monoclinic NiIr3Si2 in No. 11; r2SCAN; root-mean-square Fermi speed ⟨v_F²⟩^(1/2) 2.86 10⁵ m/s; plasma frequency along the a axis 2.88 eV; b-axis plasma frequency 3.27 eV; c-axis plasma energy ħω_p 2.77 eV